Simulation summary

Compound & Space group & Functional & Result \\
\hline
rhombohedral YGdP$_{2}$ & R$\bar{3}$m & PET-OMat-S (machine-learned potential) & unit cell volume (hexagonal axes) 278.7 Å³; number of atoms in the cell 12 \\
tetragonal USbTe & P4/nmm & r²SCAN+rVV10 & unit cell volume 172.9 Å³; number of formula units Z 2; volume per atom 28.81 Å³ \\